[r2SCAN shifted to the HSE06 gap] TlBS2 (R-3m): refractive index at 589 nm (across c) = 2.86, refractive index at 589 nm (along c) = 2.74
[r2SCAN shifted to the HSE06 gap] Rb₂Hg(HF₂)F₄ (#12): refractive index at 589 nm (along a) = 1.48, refractive index at 589 nm (at 20° from b) = 1.73, refractive index at 589 nm (at 39° from c) = 1.75
[r2SCAN shifted to the HSE06 gap] MgTe₆O₁₃ (#148): refractive index at 589 nm (across c) = 2.27, refractive index at 589 nm (along c) = 2.17
[r2SCAN+U+rVV10 shifted to the HSE06 gap] TlNiAsBr6 (P312): refractive index at 589 nm (across c) = 2.40, refractive index at 589 nm (along c) = 2.39
[r2SCAN+rVV10 shifted to the HSE06 gap] CsGdBeS3 (Cmcm): refractive index at 589 nm (along a) = 2.26, refractive index at 589 nm (along b) = 2.14, refractive index at 589 nm (along c) = 2.26
[r2SCAN shifted to the HSE06 gap] lithium orthosilicate (Li₄SiO₄) (#63): refractive index at 589 nm (along a) = 1.62, refractive index at 589 nm (along b) = 1.59, refractive index at 589 nm (along c) = 1.60; vs measured: Li4SiO4 (orthorhombic): refractive index = 1.6 (at 589 nm, single value)
[r2SCAN shifted to the HSE06 gap] Ba₃SnGe₂O₈ (#164): refractive index at 589 nm (across c) = 2.05, refractive index at 589 nm (along c) = 2.11
[r2SCAN+rVV10 shifted to the HSE06 gap] C₆H₉FO₄ (#19): refractive index at 589 nm (along a) = 1.57, refractive index at 589 nm (along b) = 1.59, refractive index at 589 nm (along c) = 1.54
[r2SCAN+rVV10 shifted to the HSE06 gap] Sr₃In₂P₄ (#15): refractive index at 589 nm (at 42° from c) = 3.18, refractive index at 589 nm (at 40° from a) = 3.36, refractive index at 589 nm (along b) = 3.48
[r2SCAN shifted to the HSE06 gap] CsLuW₂O₈ (#13): refractive index at 589 nm (at 41° from a) = 2.00, refractive index at 589 nm (along b) = 2.04, refractive index at 589 nm (at 36° from c) = 2.06
[r2SCAN shifted to the HSE06 gap] IrAsS (#31): refractive index at 589 nm (along a) = 3.93, refractive index at 589 nm (along b) = 4.07, refractive index at 589 nm (along c) = 3.99
[r2SCAN+rVV10 shifted to the HSE06 gap] Ba₂FeSe₃ (#62): refractive index at 589 nm (along a) = 2.42, refractive index at 589 nm (along b) = 2.46, refractive index at 589 nm (along c) = 2.54